First-principles data

| formula | space group | functional | result |
|---|---|---|---|
| LiMoSb2O8 | Cmmm | r2SCAN+U | splitting between the top valence band and the next same-spin band 1.44 eV |
| K3UNb2O9 | P-3m1 | r2SCAN+U | splitting between the top valence band and the next same-spin band 0.86 eV; magnitude of the VBM offset between spin channels 0.91 eV |
| RbFe(CO3)2 | R-3 | r2SCAN+U | splitting between the top valence band and the next same-spin band 0.05 eV |
| MgMn3Se4 | Pmn2_1 | r2SCAN+rVV10 | splitting between the top valence band and the next same-spin band 0.21 eV |
| Tl2Bi2US6 | C2/m | r2SCAN+rVV10 | splitting between the top valence band and the next same-spin band 0.00 eV |
| MgMo2O4 | Fd-3m | r2SCAN+U | splitting between the top valence band and the next same-spin band 0.10 eV |
| CrSiSe3 | R-3 | r2SCAN+rVV10 | splitting between the top valence band and the next same-spin band 0.00 eV |
| Na3CeBr6 | C2 | r2SCAN+U | splitting between the top valence band and the next same-spin band 1.45 eV; magnitude of the VBM offset between spin channels 1.45 eV |
| CoIn2GeO6 | R3 | r2SCAN+U | splitting between the top valence band and the next same-spin band 0.08 eV |
| Np2H2IBr3 | P3m1 | r2SCAN+rVV10 | splitting between the top valence band and the next same-spin band 0.00 eV; magnitude of the VBM offset between spin channels 0.00 eV |
| Na3La2PuTe6 | C2/m | r2SCAN+rVV10 | splitting between the top valence band and the next same-spin band 0.03 eV |
| KGd(CO3)2 | C2/c | r2SCAN meta-GGA | splitting between the top valence band and the next same-spin band 0.23 eV |
| KNa2CrH6 | P2_1/c | r2SCAN meta-GGA | splitting between the top valence band and the next same-spin band 0.00 eV; magnitude of the VBM offset between spin channels 0.50 eV |
| K3CaMn2Cl9 | P-3m1 | r2SCAN+U+rVV10 | splitting between the top valence band and the next same-spin band 0.00 eV |
| Cu(NH3)5F2·NH3 | P2_1 | r2SCAN+rVV10 | splitting between the top valence band and the next same-spin band 0.21 eV |
| Sr4SbS2 | Cmcm | r2SCAN+rVV10 | splitting between the top valence band and the next same-spin band 0.00 eV |
| Na3OsO5 | P3_121 | r2SCAN meta-GGA | splitting between the top valence band and the next same-spin band 0.00 eV |